Simulation summary

r2SCAN+rVV10 run on Cl4 K2 Np1 O2 (C2/m) finished: energy above hull = 0.0 meV/atom, cohesive energy = 4.39 eV/atom, density = 3.79 g/cm³, formation energy with spin-orbit coupling = -2.434 eV/atom
r2SCAN+rVV10 run on C₆H₁₀NO₅P (P1̄) finished: energy above hull = 145 meV/atom, cohesive energy = 4.71 eV/atom, density = 1.74 g/cm³
r2SCAN+rVV10 run on C₈H₄F₄N₂O (P1̄) finished: energy above hull = 274 meV/atom, cohesive energy = 5.14 eV/atom, density = 1.93 g/cm³
r2SCAN+U run on Br2 Cl4 Pu1 Rb2 (C2/m) finished: energy above hull = 4 meV/atom, density = 3.90 g/cm³
r²SCAN run on Al1 F6 K1 Rb2 (Fm3̄m) finished: energy above hull = 0.0 meV/atom, cohesive energy = 4.57 eV/atom, density = 3.60 g/cm³; vs experiment: density = 3.554 g/cm³ (elpasolite, single crystal, 293 K, X-ray density, single-crystal X-ray diffraction)
r2SCAN+rVV10 run on C₂₄H₂₀O₄PRe (I4̄) finished: energy above hull = 208 meV/atom, cohesive energy = 5.26 eV/atom, density = 1.91 g/cm³, formation energy with spin-orbit coupling = -0.165 eV/atom
r2SCAN+rVV10 run on Hf2TeSe3 (P-3m1) finished: energy above hull = 11 meV/atom, cohesive energy = 5.39 eV/atom, density = 7.43 g/cm³, formation energy with spin-orbit coupling = -1.391 eV/atom
r2SCAN+rVV10 run on RbHgF (P4/nmm) finished: energy above hull = 102 meV/atom, cohesive energy = 2.66 eV/atom, density = 6.73 g/cm³, formation energy with spin-orbit coupling = -1.824 eV/atom
r2SCAN+rVV10 run on C₁₀H₁₀CdI₂N₁₀ (P1̄) finished: energy above hull = 173 meV/atom, cohesive energy = 4.70 eV/atom, density = 2.44 g/cm³, formation energy with spin-orbit coupling = -0.078 eV/atom
r²SCAN run on O14 P4 Sn3 Zn1 (P2₁/c) finished: energy above hull = 88 meV/atom, cohesive energy = 4.94 eV/atom, density = 4.22 g/cm³, formation energy with spin-orbit coupling = -2.001 eV/atom
r2SCAN+U+rVV10 run on Cl8 Cs1 Rb1 V2 (R3̄) finished: energy above hull = 96 meV/atom, density = 2.65 g/cm³
r²SCAN run on Cr1 Na3 S6 V2 (C2/m) finished: energy above hull = 4 meV/atom, cohesive energy = 4.12 eV/atom, density = 3.18 g/cm³